SrTiTaIr2 (No. 119)
functional: r²SCAN
interband ε2 (0.5 eV): 61
interband ε2 (0.75 eV): 39
interband ε2 (1 eV): 17
interband ε2 (1.25 eV): 13
interband ε2 (1.5 eV): 15
interband ε2 (2 eV): 15